First-principles data

orthorhombic NaPt3O6 (Cmmm, no. 65) was studied in r²SCAN, where its net magnetic moment equals 0.62 μB/formula unit.
tetragonal SrY4As4 (I4/mmm, no. 139) was studied in r2SCAN+rVV10, where its net magnetic moment equals 0.51 μB/formula unit.
ScCl3 (R-3) was studied in r2SCAN+rVV10, where its net magnetic moment equals 0.00 μB/formula unit.
Mg(IO3)2 (P21) was studied in HSE, where its net magnetic moment equals 0.00 μB/formula unit.
orthorhombic VO2(OH) (P2_12_12_1, no. 19) was studied in r2SCAN+rVV10, where its net magnetic moment equals 0.00 μB/formula unit.
CoFe3PtNi3 (Cm) was studied in HISS (remark: another spin order may be lower), where its net magnetic moment equals 14.12 μB/formula unit.
Within r2SCAN+rVV10, trigonal BaBi2O6 (P-31m, no. 162) is found to have a net magnetic moment of 0.00 μB/formula unit.
cubic CaLu2O4 (Fd-3m, no. 227) was studied in r2SCANh, where its net magnetic moment equals 0.00 μB/formula unit.
Within r²SCAN, hexagonal TiCoB (P-62m, no. 189) is found to have a net magnetic moment of 0.00 μB/formula unit.
rhombohedral FeCoPt2 (R-3m, no. 166) was studied in r2SCAN+rVV10, where its net magnetic moment equals 5.59 μB/formula unit.
Within r2SCANh, layered α-LiAlO2 is found to have a net magnetic moment of 0.00 μB/formula unit.
Within r²SCAN, hexagonal Mn2Ge (P6_3/mmc, no. 194) is found to have a net magnetic moment of 0.00 μB/formula unit.
Fe3Ge (Pm-3m) was studied in GGA-PBEsol, where its net magnetic moment equals 6.24 μB/formula unit.
Within r²SCAN, Zr6Co2N (C2/m) (remark: the magnetic order is undecided) is found to have a net magnetic moment of 1.57 μB/formula unit.
rhombohedral FeAuO2 (R-3m, no. 166) was studied in r²SCAN, where its net magnetic moment equals 0.00 μB/formula unit.
Within r2SCAN+rVV10, monoclinic ZrNbWO6(AsO4) (P2, no. 3) is found to have a net magnetic moment of 0.00 μB/formula unit.
hexagonal BiTeF (P6_3mc, no. 186) was studied in r2SCAN+rVV10, where its net magnetic moment equals 0.00 μB/formula unit.
monoclinic TlFeSe2 (C2/m, no. 12) was studied in GGA-PBE, where its net magnetic moment equals 0.00 μB/formula unit.
Within GGA-PBEsol, pyrochlore Y2Mn2O7 is found to have a net magnetic moment of 6.00 μB/formula unit.
Within r²SCAN, cubic Hf6Ni7Al16 (Fm-3m, no. 225) is found to have a net magnetic moment of 0.00 μB/formula unit.
monoclinic Tl5ScO4 (P2/c, no. 13) was studied in r2SCAN+rVV10, where its net magnetic moment equals 0.00 μB/formula unit.
Within r2SCAN+rVV10, AgIn31Sn16S16 (P2) is found to have a net magnetic moment of 0.00 μB/formula unit.
Within r²SCAN, tetragonal K2VI5Br (I4mm, no. 107) (remark: another spin order may be lower) is found to have a net magnetic moment of 1.00 μB/formula unit.
Within r²SCAN, chalcopyrite CuAlS2 is found to have a net magnetic moment of 0.00 μB/formula unit.
Within GGA-PBE, tetragonal La3ThN4 (P4/mmm, no. 123) is found to have a net magnetic moment of 0.00 μB/formula unit.
cubic Na2LiVH6 (Fm-3m, no. 225) was studied in v2-sregTM (remark: another spin order may be lower), where its net magnetic moment equals 2.0 μB/formula unit.
Within r²SCAN, BaSrNp2N6 (I222) is found to have a net magnetic moment of 0.00 μB/formula unit.
orthorhombic CsK2Au7 (Cmmm, no. 65) was studied in r²SCAN, where its net magnetic moment equals 0.00 μB/formula unit.
Within r²SCAN, tetragonal Ba2LaPt (P4/nmm, no. 129) is found to have a net magnetic moment of 0.11 μB/formula unit.
Within r²SCAN, NaIr2As2 (I4/mmm) is found to have a net magnetic moment of 0.00 μB/formula unit.
VSTe (R-3m) was studied in OFR2 (remark: other calculations of this phase find no net moment), where its net magnetic moment equals 1.20 μB/formula unit.
rhombohedral Os4GeSi3 (R3, no. 146) was studied in r2SCAN+rVV10, where its net magnetic moment equals 0.00 μB/formula unit.